Task: estimate the r²SCAN result for the barium strontium chromium nitride Ba₂SrCrN₄ (Pmmn).
Answer: calculated Eg (direct) 1.32 eV